Calculated properties

crystal & symmetry & system & theory & result \\
\hline
Li4GeO4 & Cmcm & N on O's site, site 8f at 0 0.2 0.51, in the growth that favours it most & r2SCAN with HSE06 band edges & formation energy with Fermi level at valence band top (charge +1) 1.18 eV; formation energy with Fermi level at valence band top (charge 0) 2.60 eV; formation energy with Fermi level at valence band top (charge -1) 5.79 eV \\
intermetallic Hf3Ni2PtZn3 & P-62m & - & r2SCAN & resistivity times mean free path along worst axis 18.8 ×10⁻¹⁶ Ω m² \\
intermetallic Ba2Au3Zn4Al & P-4m2 & - & r2SCAN & colour CIELAB (L*) 84; colour CIELAB (a*) 1; colour CIELAB (b*) 3; colour CIELAB (C*) 3 \\
MgHfSi2Te6 & R3 & neutral Mg vacancy (VMg) & r2SCAN & change of the net moment by a vacancy 0.00 μB \\